DFT results

crystal  space group  theory  volume per atom [Å3/atom]
CaNi5Si3  Cmcm  r²SCAN  13.6
OSc4Y  Cmcm  r2SCAN+rVV10  20.8
SrMg2P2  P-3m1  r²SCAN  23.1
Br5GaNa4  I4/m  HSE  28.0